First-principles data

Formula; Symmetry; System; Theory; Result
CsRb2NbSe3Te; Cm; -; PBEsol; calculated energy band gap 1.8 eV
Tl2IrBr2F4; C2/m; 193Ir Mössbauer resonance; r²SCAN+rVV10; Ir IS vs. Ir metal -1.28 mm/s